Calculated properties

* non-crystalline Zr26.3Si7O66.7: r2SCAN with HSE06's shift (remark: a learned potential made the glass) computed Tauc gap 5.328 eV, refractive index at 633 nm 2.062
* AlSb(110)/CuGaTe2(110) stack: r2SCAN+rVV10 with HSE06 band edges valence offset (film less substrate) 0.04 eV
* lithium tetrachloroaurate(III) in C2/c: r2SCAN+rVV10 hole mass (along b) 0.92 m_e, hole mass (normal to the ab plane) 3.5 m_e, hole mass (along a) 11 m_e
* Ti3CBi in Cmcm: r2SCAN elastic constant (C44) 74.2 GPa, elastic constant (C55) 80.6 GPa, elastic constant (C66) 78.8 GPa
* KF4 in P4/mbm: r2SCAN mean Bader basin volume (K) 20.9 Å³, mean Bader basin volume (F) 14.5 Å³
* Cu9In2Ge in P4/mmm, +2% biaxial strain in the (110) plane: PBEsol volume 13.5 Å³/atom
* MgH4C4O6 in C2/c: r2SCAN shear modulus 21.4 GPa, Young's modulus 55.2 GPa, Poisson ratio 0.29, density 2.01 g/cm³, hydrostatic bulk modulus 41.2 GPa, universal anisotropy index 1.4
* MgGa5 in C2/m: r2SCAN resistivity times mean free path along worst axis 8.34 ×10⁻¹⁶ Ω m²
* B4 magnesium selenide, +1.2% biaxial strain in the (10-10) plane: PBEsol lowest optical phonon at the zone centre (negative if imaginary) 53.65 cm⁻¹, mean lattice thermal conductivity at 300 K 17.14 W/(m K), lattice thermal conductivity across the c axis at 300 K 16.26 W/(m K), lattice thermal conductivity along the c axis at 300 K 18.89 W/(m K), mean lattice thermal conductivity at 300 K with a single isotope of each element 18.35 W/(m K)
* Sr2Pd4As3 in I-4m2, (100) surface, 4.3 Å film: r2SCAN (remark: doubtful) density of states within about 0.2 eV of the Fermi level 0.693 states/eV per atom
* MgInF3 in C2/m: r2SCAN+rVV10 quadrupole coupling size (In) 260 MHz, highest NQR line (In) 43.2 MHz
* GaZn3Ag4Ca2 in P-4m2: r2SCAN quadrupole coupling size (Ga) 18.8 MHz, highest NQR line (Ga) 9.42 MHz